- Cu3As (Pmmn, no. 59): r²SCAN formation energy with respect to competing phases 61 meV/atom, Fermi-level density of states 0.19 per eV per atom
- ScCuAu4Zn2 (R-3m, no. 166): r²SCAN number of electrons in occupied 3d states per Sc atom 2.1, mean energy of the filled scandium 3d states measured from the Fermi level -2.84 eV, number of electrons in occupied 3d states per Cu atom 9.8, mean energy of the filled copper 3d states measured from the Fermi level -2.64 eV, number of electrons in occupied 5d states per Au atom 9.7, mean energy of the filled gold 5d states measured from the Fermi level -5.08 eV